FrPu2Cl6 (space group C2/m) by r2SCAN+U -> energy above hull 12 meV/atom, density 4.23 g/cm³
C10H18N2O7Zn (space group P-1) by r2SCAN+rVV10 -> energy above hull 93 meV/atom, cohesive energy 4.54 eV/atom, density 1.73 g/cm³
Ba2Si (space group Pnma) by DFT-r2SCAN -> energy above hull 0.0 meV/atom, cohesive energy 3.36 eV/atom, density 4.34 g/cm³
H2 Po1 Ra2 (space group I4/mmm) by r2SCAN+rVV10 -> energy above hull 0.0 meV/atom, cohesive energy 3.15 eV/atom, density 7.36 g/cm³, formation energy with spin-orbit coupling -1.021 eV/atom
La3 O1 S3 (space group Pnma) by DFT-r2SCAN -> energy above hull 25 meV/atom, cohesive energy 6.17 eV/atom, density 5.42 g/cm³
Br1 Ca5 Sb3 (space group P6_3/mcm) by r2SCAN+rVV10 -> energy above hull 0.0 meV/atom, cohesive energy 3.77 eV/atom, density 4.17 g/cm³, formation energy with spin-orbit coupling -1.444 eV/atom
Os2Si3 (space group Pbcn) by DFT-r2SCAN -> energy above hull 0.0 meV/atom, cohesive energy 6.50 eV/atom, density 11.01 g/cm³, formation energy with spin-orbit coupling -0.420 eV/atom; vs measured: density 11.15 g/cm³ (orthorhombic Ru2Ge3 type, X-ray density), formation enthalpy -49.5 kcal/mol (298 K)
Ca2AgHgF8 (space group P-1) by DFT-r2SCAN -> energy above hull 23 meV/atom, cohesive energy 4.05 eV/atom, density 5.40 g/cm³, formation energy with spin-orbit coupling -2.835 eV/atom
Cl1 Fr2 H1 (space group R-3m) by r2SCAN+rVV10 -> energy above hull 30 meV/atom, density 5.21 g/cm³, formation energy with spin-orbit coupling -1.219 eV/atom
MnFeTe2 (manganese iron telluride) (space group P-4m2) by r2SCAN+rVV10 -> energy above hull 71 meV/atom, cohesive energy 3.61 eV/atom, density 5.68 g/cm³, formation energy with spin-orbit coupling -0.256 eV/atom
C8H6O4 (space group P-1) by r2SCAN+rVV10 -> energy above hull 240 meV/atom, cohesive energy 5.25 eV/atom, density 1.69 g/cm³
Sr5PbO6 (strontium lead oxide) (space group C2/m) by DFT-r2SCAN -> energy above hull 18 meV/atom, cohesive energy 5.07 eV/atom, density 5.95 g/cm³, formation energy with spin-orbit coupling -2.647 eV/atom